formula & space group & case & functional & no-phonon line energy for hole trapping by the defect in charge state -1 [eV] & Franck-Condon shift d_FC for capture of a hole by a center of charge -1 [eV] & ⟨ħω⟩ (h⁺ capture, initial q = -1) [meV] & lower bound on the HR factor for hole capture at charge -1 & classical energy barrier for hole capture by multiphonon emission at charge -1 [eV] & PL peak position for radiative hole capture by the -1 charge state [eV] \\
\hline
Ti2RbBr9 & No. 13 & Se on the Br site (SeBr), site 2f at 0.5 0.46 0.25 & r2SCAN+rVV10 with HSE06 band edges & 1.63 & 0.55 & 33 & 16.9 & 0.52 & 1.07 \\